| compound | space group | case | method | result |
|---|---|---|---|---|
| α-CaF2 | - | pair made of the fluorine self-interstitial and an oxygen dopant on a fluorine site | PBE0 | trap level E_t − E_v (0/-) 4.27 eV |
| YMnF6 | Fm-3m, #225 | - | DFT (LDA) | volume per atom 16 Å3/atom |